We ran r2SCAN+rVV10 on rhombohedral Ba₂NF (0001) on top of rhombohedral Sb₂TeSe₂ (0001) and found that its work of separation W_sep is 0.51 J m-2 and its shortest interfacial contact distance is 3.26 Å.
When rhombohedral Ni₃Se₂ (011̄2) on top of monoclinic InTaO₄ (110) is calculated with r2SCAN+rVV10 (remark: this method failed a lab check: work of separation), the work of separation W_sep is 0.630 J m-2.
When monoclinic ZrTe₃ (001) on top of oP₁₀-CrB₄ (101) is calculated with r2SCAN+rVV10, the work of separation W_sep is 0.83 J m-2, the shortest interfacial contact distance is 2.37 Å and the work function difference (ZrTe₃ minus CrB₄) is -0.40 eV.
We ran r2SCAN+rVV10 on hexagonal BeO (101̄0) on top of paraelectric BaAl₂O₄ (0001) and found that its work of separation W_sep is 2.45 J m-2, its shortest interfacial contact distance is 1.63 Å and its interface dipole is 1.32 eV.
When cubic ErSb (100) on top of fluorite-type NiSi₂ (110) is calculated with r2SCAN+rVV10, the work of separation W_sep is 1.19 J m-2, the shortest interfacial contact distance is 2.73 Å and the work function difference (ErSb minus NiSi₂) is -0.61 eV.
We ran r2SCAN+rVV10 on Fm-3m LaSe(100) on Fd-3m Y2Ti2O7(100) (remark: this method failed a lab check: work of separation) and found that its work of separation W_sep is 1.24 J m-2.
We ran r2SCAN+rVV10 on I4/mmm Mn2Au(001) on R-3c FeBO3(10-14) (remark: this method failed a lab check: work of separation) and found that its work of separation W_sep is 1.87 J m-2.
We ran r2SCAN+rVV10 on P6/mmm NbB2(0001) on P63/mmc Ti2AlC(0001) and found that its work of separation W_sep is 7.93 J m-2, its shortest interfacial contact distance is 2.36 Å and its work function difference (NbB₂ minus Ti₂AlC) is 1.65 eV.
We ran r2SCAN+rVV10 on cubic MgSe (100) on top of cubic BaO (100) and found that its work of separation W_sep is 0.756 J m-2, its shortest interfacial contact distance is 2.27 Å and its interface dipole is 3.95 eV.
When the Fe (110)/β-gallia-structured Al₂O₃ (100) interface is calculated with r2SCAN+rVV10 (remark: this method failed a lab check: a work of adhesion's change between two substrates), the work of separation W_sep is 0.79 J m-2, the interfacial work of adhesion (bounded above by 2γ of the metal) is 0.79 J m-2 and the θc is 136 °. Experimentally, Fe on Al2O3 has a work of adhesion of 0.81 J/m² (polycrystal, sintered at 1000 C in H2).
When I-42m Ag2BaGeS4(100) on F-43m BeTe(111)A, fit 2 is calculated with r2SCAN+rVV10, the work of separation W_sep is 0.928 J m-2, the shortest interfacial contact distance is 1.97 Å and the interface dipole is -0.759 eV.
We ran r2SCAN+rVV10 on Fm-3m Au(100) on R-3m SrCN2(01-12), fit 2 (remark: this method failed a lab check: work of separation) and found that its work of separation W_sep is 0.702 J m-2.
We ran r2SCAN+rVV10 on Bi(0001) on V2C(110) (ζ-Fe2N structure) and found that its work of separation W_sep is 2.00 J m-2, its interfacial work of adhesion (bounded above by 2γ of the metal) is 0.62 J m-2, its θc is 0 ° and its film–substrate separation is 1.75 Å.
When bcc Na (110) on top of TiSi₂ (001) [Fddd] is calculated with r2SCAN+rVV10, the work of separation W_sep is 0.912 J m-2, the shortest interfacial contact distance is 2.89 Å and the work function difference (Na minus TiSi₂) is -0.680 eV.
When rhombohedral InSe (0001) on top of tetragonal PbTiO₃ (100) is calculated with r2SCAN+rVV10, the work of separation W_sep is 0.339 J m-2, the shortest interfacial contact distance is 3.06 Å and the interface dipole is -0.0579 eV.
We ran r2SCAN+rVV10 on the Ag (001)/Li₃PO₄ (110) interface (remark: this method failed a lab check: a work of adhesion's change between two substrates) and found that its work of separation W_sep is 0.400 J m-2, its interfacial work of adhesion (bounded above by 2γ of the metal) is 0.402 J m-2 and its θc is 134 °.
When cubic BP (110) on top of rhombohedral RbPrSe₂ (101̄4) is calculated with r2SCAN+rVV10, the work of separation W_sep is 0.68 J m-2, the shortest interfacial contact distance is 2.20 Å and the interface dipole is 1.89 eV.
When orthorhombic perovskite NaMgF₃ (010) on top of orthorhombic Ta₃N₅ (110) is calculated with r2SCAN+rVV10, the work of separation W_sep is 0.962 J m-2, the shortest interfacial contact distance is 2.04 Å and the interface dipole is -0.939 eV.
We ran r2SCAN+rVV10 on bcc Li (110) on top of monoclinic ZnWO₄ (010) (remark: this method failed a lab check: work of separation) and found that its work of separation W_sep is 1.64 J m-2.
We ran r2SCAN+rVV10 on hexagonal Cr₂AlC (0001) on top of tetragonal HfO₂ (001), coincidence cell 2 (remark: this method failed a lab check: work of separation) and found that its work of separation W_sep is 2.49 J m-2.
We ran r2SCAN+rVV10 on hexagonal VB₂ (101̄2) on top of cubic TiN (100) and found that its work of separation W_sep is 3.49 J m-2, its shortest interfacial contact distance is 1.97 Å and its work function difference (VB₂ minus TiN) is 1.05 eV.
When cubic NbC (100) on top of β-W (100) is calculated with r2SCAN+rVV10, the work of separation W_sep is 3.95 J m-2, the shortest interfacial contact distance is 2.22 Å and the work function difference (NbC minus W) is -1.46 eV.
When antifluorite Ir₂P (110) on top of cubic ScPdSb (110) is calculated with r2SCAN+rVV10 (remark: this method failed a lab check: work of separation), the work of separation W_sep is 2.79 J m-2.
When spinel ZnCr₂O₄ (111) on top of hexagonal InGaO₃ (0001) is calculated with r2SCAN+rVV10, the work of separation W_sep is 1.28 J m-2, the shortest interfacial contact distance is 1.76 Å and the interface dipole is 1.20 eV.